a learned potential, quasi-harmonic to first order, on a structure that the potential relaxed and DFT didn't gives Ni3CoO4 (I4/mmm) a coefficient of linear thermal expansion parallel to c at 300 K (machine learning force field) of 9.5 ×10⁻⁶ K⁻¹.